DFT results

compound & symmetry & theory & unit-cell volume (Z = 4) [Å³] \\
\hline
Tl2Cu2GeSe4 & Ibam & r2SCAN+rVV10 & 853.9 \\